First-principles data

[r2SCAN meta-GGA] Li in Im-3m: electrical resistivity at 300 K = 9.9 micro-ohm cm; vs measured: resistivity = 9.47 μΩ cm (298 K)